Calculated properties

According to DFT (r2SCAN), Y2Pt9In (space group P4/mmm) has a mean Bader basin volume V_Bader of Y of 12.1 Å3, a mean Bader basin volume V_Bader of Pt of 18.4 Å3 and a mean Bader basin volume V_Bader of In of 12.9 Å3.
At the DFT-PBEsol level, Co7Pb (space group I4/mmm) shows an average DOS within approximately ±0.2 eV of the Fermi level of 1.371 states/eV per atom, an electron spin polarization in an energy window around EF of -65.28 %, an isotropic shear modulus μ (Hill approximation) of 68.43 GPa, a Young's modulus E in the Hill approximation of 182.6 GPa, an elastic constant C11 of 254.1 GPa and an elastic constant C12 of 146.1 GPa.
At the r²SCAN with HSE06 band edges level, the Zn vacancy in CdZnGe2P4 (space group I-4) (remark: further charges may be stable) shows a ZPL of the conduction-band-to-defect transition (initial charge state +1) of 1.39 eV, a dFC (electron capture, initial charge state +1) of 0.18 eV, an avg. phonon energy (e⁻ capture at q = +1) of 28 meV, a lower limit of the Huang-Rhys parameter for electron capture at q = +1 of 6.6, a classical activation energy for non-radiative electron capture by a centre of charge +1 of 1.99 eV and a vertical emission energy for radiative electron capture by the +1 state of 1.21 eV.
According to r²SCAN+rVV10, tetragonal Sr2Nb5O9(001) on a trigonal Pr2O2S(0001) substrate has a minimum interfacial distance of 2.17 Å and an interface dipole potential step ΔV of 0.05 eV.
According to DFT (r2SCAN), NiTe2 (space group Pa-3) has a magnetization M of 0.00 μB/atom.
According to DFT (r2SCAN), Ba3Zn3Bi (space group P63/m) has an absorption cross section per particle volume (C_abs/V) for a small sphere immersed in water, 400 to 700 nm of 21 μm²/μm³ and an absorption cross section per particle volume (C_abs/V) for a small sphere immersed in water, 700 to 1350 nm of 7.6 μm²/μm³.
At the B3PW91 level, Zn2Hg2SSe3 (space group P-421m) shows a computed minimum direct band gap of 1.226 eV and a median optical transition energy E_med of 5.569 eV.
According to DFT (r2SCAN), RbIn(SeO4)2 (space group R-3) has a u_rms of O along c at 298 K of 0.154 Å and a √⟨u_⊥c²⟩ of O at 298 K of 0.126 Å.
According to DFT (r2SCAN), ScHf2NiCu2Al3 (space group Amm2) has an ε2^inter(0.5 eV) of 69, an ε2^inter(0.75 eV) of 44, an ε2^inter(1 eV) of 33, an ε2^inter(1.25 eV) of 23, an ε2^inter(1.5 eV) of 23 and an ε2^inter(2 eV) of 19.
According to hybrid DFT (HSE06), NbS2Cl2 (space group C2/m) (remark: it relaxed far from the starting structure) has a computed smallest direct band-gap energy Eg,dir of 2.67 eV.
According to r²SCAN + SOC, holes in Y2Cu2O2SeS (space group P4mm) has a maximum PF/τ at 300 K of 14 ×10¹⁰ W/(m K² s), a maximum PF/τ at 600 K of 30 ×10¹⁰ W/(m K² s) and a maximum PF/τ at 900 K of 42 ×10¹⁰ W/(m K² s).
At the r²SCAN+U+rVV10 level, FeVCl6 (space group C2/c) shows a n(Fe 3d) per atom summed over filled states of 5.8, an iron 3d band centre (filled states only, valence band top at zero) of -6.43 eV, a n(V 3d) per atom summed over filled states of 3.4, a vanadium 3d band centre (filled states only, valence band top at zero) of -1.86 eV, a n(Cl 3p) per atom summed over filled states of 5.5 and a chlorine 3p band centre (filled states only, valence band top at zero) of -2.54 eV.